PBEsol+DMFT predicts that Co5 Ga2 Mn1 (space group I4/mmm, #139) has a largest paramagnetic-state d-shell local moment at long times of 3.217 μ_B and a max. instantaneous d moment of 3.455 μ_B. PBEsol+DMFT gives Fe1 Hf2 N1 (space group P6₃/mmc, #194) (on the lattice of Hf2GaN) a largest paramagnetic-state d-shell local moment at long times of 1.113 μ_B, a max. instantaneous d moment of 2.075 μ_B and a quasiparticle mass renormalization of 2.575. PBEsol+DMFT gives D019 Ni₃Al a largest paramagnetic-state d-shell local moment at long times of 0.145 μ_B and a max. instantaneous d moment of 0.999 μ_B. PBEsol+DMFT predicts that SrIrRh (space group Imma) has a largest paramagnetic-state d-shell local moment at long times of 0.120 μ_B, a max. instantaneous d moment of 1.161 μ_B and a quasiparticle mass renormalization of 1.114. PBEsol+DMFT gives the (001) facet of Ga1 Pd8 Te2 (space group P-1, #2) (12.7 Å film) a largest paramagnetic-state d-shell local moment at long times of 0.029 μ_B, a max. instantaneous d moment of 0.713 μ_B and a quasiparticle mass renormalization of 1.052. PBEsol+DMFT gives the (101) surface of Pt4NiAg (space group P4/mmm) (10.7 Å film) a largest paramagnetic-state d-shell local moment at long times of 0.763 μ_B and a max. instantaneous d moment of 1.081 μ_B. PBEsol+DMFT predicts that Cd5 Sc4 Ti1 (space group P4/mmm, #123) (-0.5% biaxial strain in the (110) plane) has a largest paramagnetic-state d-shell local moment at long times of 0.798 μ_B, a max. instantaneous d moment of 1.909 μ_B and a quasiparticle mass renormalization of 1.215. PBEsol+DMFT gives Ir4 Ni5 (space group I4/mmm, #139) a largest paramagnetic-state d-shell local moment at long times of 0.432 μ_B, a max. instantaneous d moment of 1.058 μ_B and a quasiparticle mass renormalization of 1.585. PBEsol+DMFT predicts that Sr₂MnSi₂O₇ melilite has a largest paramagnetic-state d-shell local moment at long times of 4.840 μ_B and a max. instantaneous d moment of 4.856 μ_B. PBEsol+DMFT predicts that Hf2 Te6 Ti1 (space group R-3, #148) has a largest paramagnetic-state d-shell local moment at long times of 0.148 μ_B, a max. instantaneous d moment of 1.521 μ_B and a quasiparticle mass renormalization of 1.095. PBEsol+DMFT gives Ti3Co3RuAl (space group C2221) (+6.75% shear strain between [100] and [010]) a largest paramagnetic-state d-shell local moment at long times of 0.358 μ_B, a max. instantaneous d moment of 1.591 μ_B and a quasiparticle mass renormalization of 1.489. PBEsol+DMFT predicts that Ag2 Cu1 Ni1 O4 (space group P2/m, #10) (-0.5% biaxial strain in the (001) plane) has a largest paramagnetic-state d-shell local moment at long times of 1.761 μ_B and a max. instantaneous d moment of 1.824 μ_B. PBEsol+DMFT gives defect chalcopyrite MnGa₂Se₄ a largest paramagnetic-state d-shell local moment at long times of 4.809 μ_B and a max. instantaneous d moment of 4.830 μ_B. PBEsol+DMFT gives a neutral Mn vacancy in Mn2GeI6 (space group P-31m) (27-atom cell) (remark: not the ground state) a largest paramagnetic-state d-shell local moment at long times of 4.851 μ_B and a max. instantaneous d moment of 4.866 μ_B.